Calculated properties

* cubic perovskite CaSnO3 (space group Pm-3m, No. 221): LDA unit cell volume (5 atoms) 63.18 Å³
* V2MoTi (space group Immm): PET-OMat-S (machine-learned potential) unit cell volume (8 atoms) 118.1 Å³
* CsHgPO4 (space group Pnma): r²SCAN unit cell volume (28 atoms) 503.2 Å³
* In6Al3GaP10 (space group Pm, No. 6): MACE-MPA-0 (machine-learned potential) unit cell volume (20 atoms) 484.4 Å³, volume per atom 24.22 Å³
* Cs3TaS4 (space group I-43m, No. 217): PET-OMat-S (machine-learned potential) unit cell volume (Z = 2) 626.4 Å³, volume per atom 39.15 Å³
* Cu3AsTe4 (space group I-42m, No. 121): r²SCAN unit cell volume (16 atoms) 423.7 Å³
* TiNbCN (space group P4/mmm, No. 123): PBE+rVV10L unit cell volume (Z = 1) 42.23 Å³, volume per atom 10.56 Å³
* scheelite LuNbO4 (space group I4_1/a, No. 88): PBE unit cell volume 294.0 Å³, number of formula units Z 4
* Na2In2GeSe6 (space group Cc, No. 9): PBE0 unit cell volume (44 atoms) 1307 Å³
* K2InBiI6 (space group Fm-3m, No. 225): PET-OMAD-S (machine-learned potential) unit cell volume (Z = 4) 1856 Å³
* BaSrMnSbO6 (space group F-43m, No. 216): r²SCAN unit cell volume 514.7 Å³, number of formula units Z 4, volume per atom 12.87 Å³
* FrGaSSe (space group P-1): HSE06 unit cell volume (8 atoms) 281.1 Å³
* Mo5Ir4Rh (space group P4/mmm, No. 123): r²SCAN unit cell volume 147.0 Å³, number of atoms in the cell 10, volume per atom 14.70 Å³
* K2Tl8Se5 (space group I422): r2SCAN+rVV10 unit cell volume 931.8 Å³, number of atoms in the cell 30
* TiIr2Al (space group I4/mmm, No. 139): r2SCAN+SOC unit cell volume (Z = 2) 113.9 Å³, volume per atom 14.23 Å³
* Pt63Bi (space group Fm-3m, No. 225): r²SCAN unit cell volume 3948 Å³, number of atoms in the cell 256
* Ba2Zn4BiAs3 (space group P2_1/m, No. 11): r²SCAN unit cell volume 495.2 Å³, number of formula units Z 2, volume per atom 24.76 Å³
* cubic InP (space group F-43m, No. 216): PBEsol, at 300 K with vibrations, on the crystal relaxed again in that unit cell volume 204.3 Å³, number of formula units Z 4
* RbKTl2Br3Cl (space group Pm, No. 6): HSE06 unit cell volume 305.1 Å³, number of formula units Z 1, volume per atom 38.14 Å³
* NaSrSb (space group F-43m, No. 216): optB88-vdW unit cell volume (12 atoms) 438.5 Å³
* Zr2CO (space group P4mm, No. 99): r²SCAN unit cell volume (12 atoms) 150.9 Å³
* ScZn3InO6 (space group R3m, No. 160): r2SCAN+rVV10 unit cell volume (hexagonal axes) 405.5 Å³, number of formula units Z 3, volume per atom 12.29 Å³
* Cs3RbNi2Bi4 (space group Amm2, No. 38): PBEsol unit cell volume 737.3 Å³, number of formula units Z 2
* LaMoAl4 (space group Pmma, No. 51): PBEsol unit cell volume 233.0 Å³, number of atoms in the cell 12
* ordered Ge0.25Si0.75 (space group P3m1, No. 156): LAK unit cell volume (4 atoms) 84.90 Å³
* Cu2ZnSnO4 (space group P2/c): HSE06 unit cell volume 200.2 Å³, number of atoms in the cell 16, volume per atom 12.51 Å³
* FeB-type YPt (space group Pnma): PBE0 unit cell volume 176.6 Å³, number of atoms in the cell 8
* In3Ga2As4Sb (space group R3m): PET-OMAD-S (machine-learned potential) unit cell volume (hexagonal axes) 816.1 Å³, number of formula units Z 3, volume per atom 27.20 Å³
* D022 VNi3: AM05 unit cell volume (Z = 2) 85.92 Å³
* CuAlTe2 (space group Fdd2, No. 43): PBEsol unit cell volume (32 atoms) 861.1 Å³
* Fe2Co2PdNi3 (space group Pmm2): PET-OMat-S (machine-learned potential) unit cell volume 92.88 Å³, number of atoms in the cell 8
* Tl2CO3 (space group C2/m, No. 12): r²SCAN unit cell volume (Z = 4) 435.4 Å³